Au3CuAg2 (space group C2/m) by PBEsol => unit-cell volume (12 atoms) 191.8 Å³, volume per atom 15.98 Å³
rhombohedral CoCu5Sn6 (space group R-3) by PET-OMat-S (machine-learned potential) => cell volume V (hexagonal axes, Z = 3) 679.8 Å³